With DFT-r2SCAN, we obtain for NpUCsO6 (space group #74) a distance to the next valence band of its spin of 0.40 eV.
With GW (G0W0 from HSE06), we obtain for pyrite-type osmium disulfide a calculated band gap of 0.72 eV. When it is measured, the optical gap is 2.0 eV (300 K, direct).
Calculations on CdAgCsTe2 (space group #62) with HSE06+D3 yield a calculated band gap of 1.33 eV.
With DFT-r2SCAN, we obtain for ordered Ba0.5Sr0.5TiN2 (space group #99) an electron Frohlich coupling of 1.07, an electron polaron binding of 63 meV, an electron polaron mass of 0.46 m_e, a hole Frohlich coupling of 2.00, a hole polaron binding of 122 meV and a hole polaron mass of 1.7 m_e.
With r²SCAN+rVV10, we obtain for CuAu-ordered GaSb0.5As0.5 an elastic constant (C11) of 124 GPa, an elastic constant (C12) of 21.9 GPa, an elastic constant (C13) of 45.1 GPa, an elastic constant (C33) of 102 GPa, an elastic constant (C44) of 50.1 GPa and an elastic constant (C66) of 28.3 GPa.
With DFT-r2SCAN, we obtain for a random alloy of Re1−xHfx (x = 0.75) (space group #194) (remark: The cell didn't keep the structure that is given, since the atoms of one kind of site moved 0.46 Å together, its atoms lie 0.47 Å (rms) from their sites and it was strained by 11%, so its values are those of a distorted form) a mixing energy of -74.1 meV/atom, an interaction parameter of -0.395 eV per shared site, a density of 15.17 g/cm³ and a volume above Vegard's law of -0.5 %.
Calculations on the Cd2CaP2 (20-21) surface (space group #164) with DFT-r2SCAN yield a surface energy of 0.69 J/m².
Calculations on Se_I in scandium triiodide (space group #148) with r²SCAN+rVV10 with HSE06 band edges yield a zero phonon line (electron capture at charge 0) of 2.15 eV, a relaxation energy (electron capture at charge 0) of 0.53 eV, a mean phonon energy (electron capture at charge 0) of 27 meV, a lower bound on the Huang Rhys factor (electron capture at charge 0) of 19.7, a classical barrier to nonradiative capture (electron capture at charge 0) of 1.26 eV and an emission peak if radiative (electron capture at charge 0) of 1.62 eV.
Calculations on Sn4Cu (space group #123) with DFT-r2SCAN yield an interband ε2 (3 eV) of 4.2 and an interband ε2 (5 eV) of 5.2.
With DFT-r2SCAN, we obtain for NiNbGe (space group #62) a colour CIELAB (L*) of 77, a colour CIELAB (a*) of -2, a colour CIELAB (b*) of 3 and a colour CIELAB (C*) of 3.
With DFT-r2SCAN, we obtain for In3Au2AgCa3 (space group #189) a states at Fermi level with spin-orbit coupling of 0.47 per eV per atom.
With PET-OMAD-S (machine-learned potential), we obtain for ordered Ti2TaMo0.5W0.5Al8 (space group #6) (remark: doubtful: the cells may differ in a second way, such as a distortion that only some of them made, so their differences needn't come from the stated change) an energy of mixing from Ti2TaMoAl8 and Ti2TaWAl8 in the Amm2 structure of -1.822 meV/atom.
Calculations on SnCoLa2O6 (space group #14) with r²SCAN+U yield a bulk modulus of 156 GPa.
Calculations on Al3AuY4 (space group #123) with DFT-r2SCAN yield an electrons per atom (filled shells, Y 4d) of 2.2, a band centre from the Fermi level (filled shells, Y 4d) of -2.34 eV, an electrons per atom (filled shells, Au 5d) of 9.6, a band centre from the Fermi level (filled shells, Au 5d) of -5.11 eV, an electrons per atom (filled shells, Al 3p) of 2.2 and a band centre from the Fermi level (filled shells, Al 3p) of -2.28 eV.
With DFT-HSE06, we obtain for interstitial Sn in Ca2SnO4 (space group Pbam) (remark: further charges may be stable) a transition level above valence band (+1/0) of 3.48 eV, a transition level below conduction band (+1/0) of 1.05 eV, a transition level above valence band (0/-2) of 3.89 eV and a transition level below conduction band (0/-2) of 0.64 eV.
Calculations on the ordered Hf0.75Zr0.25 (10-12) surface (space group #187) with DFT-r2SCAN yield a surface energy of 1.90 J/m².
With PET-MAD-S 1.6 (machine-learned potential), we obtain for AgZn2InO4 (space group I-42m) (-3% uniaxial strain along [110], other dimensions held) a lowest optical phonon at the zone centre (negative if imaginary) of 43.78 cm⁻¹.
Calculations on P-3m1 CaO2H2(0001) on Fm-3m ZrO2(111) with r²SCAN+rVV10 yield a work of separation of 0.542 J/m², a shortest distance across of 1.56 Å and an interface dipole of -2.55 eV.
With r²SCAN with HSE06 band edges, we obtain for AuLaO (space group #129) (remark: The perfect crystal gains by a distortion that a defect or a carrier set off in another calculation, so it is probably unstable at 0 K, and these numbers are for the undistorted form) a n type limit below conduction band of -0.81 eV.
Calculations on beryllium telluride (space group #164) with r²SCAN shifted to the HSE06 gap + SOC yield a calculated onset above band gap of 1.49 eV, an onset of direct absorption at 10 per μm of 4.37 eV, a direct absorption at 589 nm of 0.00 per μm and an efficiency of an ideal solar cell 0.5 μm thick by direct absorption of 0.4 %.
Calculations on a-Co–Al–Ga–Zr (56 at.% Co, 19 at.% Al, 14 at.% Ga and 11 at.% Zr) with DFT-r2SCAN (remark: a learned potential made the glass) yield a density of 7.28 g/cm³.
With DFT-r2SCAN, we obtain for RbLaNb2O7 (space group Imma) a mean Bader charge (Rb) of 0.90 e, a mean Bader charge (La) of 2.18 e, a mean Bader charge (Nb) of 2.83 e and a mean Bader charge (O) of -1.25 e.
With r²SCAN+U+rVV10, we obtain for C2H12Fe2N2O10P2 (space group #14) a field gradient Vzz (N) of 2.84 ×10²¹ V/m², a field gradient's asymmetry (N) of 0.37, a quadrupole coupling size (N) of 1.40 MHz, a highest NQR line (N) of 1.18 MHz, a field gradient Vzz (Fe) of 4.41 ×10²¹ V/m² and a field gradient's asymmetry (Fe) of 0.48.
With DFT-r2SCAN, we obtain for Al8YCa3 (space group #160) a wavelength (dip in reflectance) of 690 nm and a reflectance (dip in reflectance) of 52 %.